Crystal; Symmetry; System; Theory; Result
Sr2CaPd4Zn3; P-4m2; -; DFT-r2SCAN; "E_above_hull 55 meV per atom; energy of cohesion 3.23 eV atom⁻¹; DOS at EF 0.41 per eV per atom; bare Sommerfeld coefficient 9.7 mJ/(mol K²); ρ 6.54 g/cm3"
Ti4ZnSnC2; P-6m2; -; DFT-r2SCAN; "E_above_hull 35 meV per atom; energy of cohesion 5.55 eV atom⁻¹; DOS at EF 0.32 per eV per atom; bare Sommerfeld coefficient 6.08 mJ/(mol K²); ρ 5.80 g/cm3; E_form (SOC) -0.710 eV atom⁻¹"
Cu6FeO8; Fm-3m; -; r2SCAN+U; "E_above_hull 80 meV per atom; DOS at EF 0.01 per eV per atom; bare Sommerfeld coefficient 0.3 mJ/(mol K²); ρ 5.05 g/cm3"
(110)-oriented Sc2IrCo surface; Fm-3m; 8.9 Å film; PBEsol+DMFT; coefficient of the T-linear term in the electronic heat capacity 10.008 mJ/(mol K²)